Computed values

## Mn2Sc2O7 (Fd-3m), O migration by the vacancy mechanism, charge: -2, path: the easiest
r2SCAN+U on a learned potential's paths results
E_mig: 0.79 eV

## Ca3Al2P4 (C2/c), Ca migration by the vacancy mechanism, charge: 2, path: the easiest
r2SCAN on a learned potential's paths results
E_mig: 0.96 eV